crystal; symmetry; functional; remark; result
Cs2CuF6; Fm-3m; PBE; -; magnetic moment per formula unit 1.00 μB
Ga2Fe2MgN5; C2; r2SCAN; -; total spin moment 1.0 μB per formula unit
wurtzite InP; P63mc; HSE06; -; magnetic moment 0.00 μB per formula unit
ReAg3I2Br6; C2/m; r2SCAN+rVV10; -; magnetic moment 2.00 μB/formula unit
Sm2FeMoO6; P21/c; HSE06; 4f moments left out; total spin moment 2.0 μB/formula unit
CoBaSi; P4/nmm; HSE06; -; total magnetic moment per formula unit 0.25 μB
calcium ferrite-type Al2CaO4; Pnma; r2SCAN; -; magnetic moment 0.00 μB per formula unit
Ti2MnVPt4; Cmmm; HISS; another spin order may be lower; M_tot per f.u. 7.74 μB
AlAg5Mn; P4/mmm; LDA (VWN); -; net moment per formula unit 0.00 μB
AlRu2LaGe; I4mm; r2SCAN; -; net magnetic moment 0.00 μB per formula unit
MnSb2O6; P-31m; rMS-RPBEl; other calculations of this phase find no net moment; total magnetic moment 5.00 μB per formula unit
Fr6I2Cl3; C2/m; r2SCAN+rVV10; -; magnetic moment 0.90 μB per formula unit
cubic perovskite CoRbF3; -; r2SCAN+U; -; M_tot per f.u. 0.00 μB
TiV3Mn4; C2/m; PBEsol; -; magnetic moment 0.43 μB/formula unit
tetragonal VPbO3; -; SCAN; -; total spin moment per formula unit 0.00 μB
Mn2Au4Pd3; C2/m; PBEsol; not the ground state; magnetic moment 8.55 μB per formula unit